Simulation summary

At the LDA level, In$_{4}$PAs$_{3}$ (space group Pm) shows a unit cell volume (8 atoms) of 213.4 Å³.
According to r²SCAN, the zirconium tin ruthenium oxide Zr$_{12}$Sn$_{3}$RuO$_{32}$ (space group R3m) has a unit cell volume (hexagonal axes, 144 atoms) of 1606 Å³ and a volume per atom of 11.15 Å³.
At the PET-OMat-S (machine-learned potential) level, Sn2FeTaO6 (space group P4/mmm) shows a volume of the unit cell (Z = 1) of 129.8 Å³.
At the rev-vdW-DF2 level, skippenite (Bi$_{2}$Se$_{2}$Te) shows a cell volume V (hexagonal axes, 15 atoms) of 461.6 Å³ and a volume per atom of 30.77 Å³.
At the r²SCAN level, NaIr2Si2 (space group I4/mmm) shows a cell volume V of 162.4 Å³ and a number of formula units Z of 2.
According to r²SCAN, TaMnCoAl (space group F-43m) has a volume of the unit cell of 205.1 Å³ and a number of formula units Z of 4.
According to PET-OMAD-S+D3(BJ) (machine-learned potential), Mg$_{2}$GaPN$_{4}$ (space group Pmn2$_{1}$) has a unit cell volume (Z = 2) of 172.9 Å³.
At the MACE-MPA-0 (machine-learned potential) level, Cs5CoSeO2 (space group P4/mmm) shows a unit cell volume of 341.1 Å³ and a number of formula units Z of 1.
According to PET-MAD-S 1.6+D3(BJ) (machine-learned potential), Hg3BeSeTe3 (space group Pmm2) has a unit cell volume (Z = 1) of 238.9 Å³.
According to PBEsol, Ge$_{11}$Si (space group Cm) has a cell volume V of 545.0 Å³ and a number of formula units Z of 2.
According to r²SCAN, the strontium gallium silicide Sr$_{2}$GaSi$_{3}$ (space group P6/mmm) has a cell volume of 278.4 Å³ and a number of atoms in the cell of 12.
At the r²SCAN level, the Ca-Au-Zn compound Ca$_{3}$Au$_{3}$Zn$_{8}$ (space group Immm) shows a cell volume V (28 atoms) of 523.3 Å³.